r²SCAN+rVV10 run on ZrTi5C6 in P-3m1, neutral Ti vacancy (site 2 of 3), 48-atom cell, from the pure elements (remark: doubtful: the cell's symmetry or starting geometry may have kept it from a lower structure) finished: formation enthalpy = 9.83 eV
HSE06 run on Sr2ScZrO6 in P21/c finished: highest O on-site moment magnitude within atom-centered spheres = 0.24 μ_B
HSE06 run on MgCdTe₂ in Pmc2₁ finished: calculated E_g = 2.42 eV
HSE06 run on HgZnS₂ in Cm, Li_Zn center, crystallographic site 2a located at 0.75, 0, 0.24 finished: (+1/−1) thermodynamic transition level above the valence band edge = 0.22 eV, (+1/−1) thermodynamic transition level below the conduction band edge = 1.30 eV
HSE06 run on rutile TiO₂, Vac_Ti–Vac_O complex (remark: sensitive to the host's soft mode; the host may rearrange around v_O–v_Ti(+2); a lower state of v_O–v_Ti(+2) may be missing; shallow levels aren't counted) finished: highest charge state in which the defect is stable = 2 e
r²SCAN with HSE06 band edges run on Bi2MgO4 in C2/m, N on O's site, site 4i at 0.17 0 0.81 finished: spectral width of the emission at T = 300 K (e⁻ capture, initial q = 0) = 0.56 eV
r2SCAN run on ZnP₂O₆ in Cc finished: largest phonon frequency in the Brillouin zone = 1352 cm-1, ω_LO,max at Γ = 1343 cm-1, phonon band center = 516 cm-1, Debye temperature from the first moment of the phonon density of states = 990 K, maximum phonon gap width Δω_max = 107 cm-1, vibrational energy at 0 K = 96.0 meV/atom
rVV10 run on TiTe₂ in P6₃/mmc finished: density of electronic states g(E) within roughly 0.2 eV on either side of the Fermi level = 0.837 states/eV per atom